First-principles data

Formula	Space group	System	Method	Remark	Result
LaYZn2As2O2	P4mm	1 + 1 superlattice	r²SCAN	-	hole mass (harmonic mean over directions) 0.354 m_e; median energy of the optical transitions 4.394 eV
Sr$_{2}$CaNP	Imma, No. 74	at the lattice parameters of Sr$_{2}$CaNAs	BLYP+D3	-	hole mass (harmonic mean over directions) 0.336 m_e
LiVPtCd	F$\bar{4}$3m, No. 216	-	optB88-vdW	doubtful: the gap is so narrow that the bands may be inverted	hole mass (harmonic mean over directions) 0.200 m_e
Bi$_{4}$SSe$_{3}$Te$_{2}$	R3m, No. 160	-	DFT-LDA	-	hole mass (harmonic mean over directions) 0.512 m_e
RhGaBr$_{6}$	C2, No. 5	-	r2SCAN+D3(BJ)	doubtful	hole mass (harmonic mean over directions) 1.896 m_e
ZrTi$_{2}$SnS$_{8}$	P3m1, No. 156	-	r²SCAN	-	hole mass (harmonic mean over directions) 1.040 m_e
vacancy-ordered double perovskite Rb2SnCl6	Fm-3m	-	GGA-PBEsol	doubtful	hole mass (harmonic mean over directions) 1.416 m_e
CdBe$_{3}$S$_{2}$Te$_{2}$	Pm, No. 6	-	r²SCAN	-	hole mass (harmonic mean over directions) 0.333 m_e